Crystal  Symmetry  Case  Functional  Sommerfeld coefficient γ [mJ/(mol K²)]
CaNiP2Pd  I-4m2  -  PBEsol+DMFT  5.855
MoB4  P63/mmc  -  PBEsol+DMFT  1.545
HfInRhRu  F-43m  -  PBEsol+DMFT  1.120
TaRuAu  I4mm  (110) surface, 4.7 Å film  PBEsol+DMFT  9.267
PdPtCoTe6  P312  -  PBEsol+DMFT  8.595
Ni4In3Sn2Sb  P3m1  -3.6% biaxial strain in the (0001) plane, other dimensions held  PBEsol+DMFT  8.72
Pt4NiHg  P4/mmm  on the lattice of Pt4NiZn  PBEsol+DMFT  25.338
Ga2Pt2Rh  P-3m1  -  PBEsol+DMFT  2.545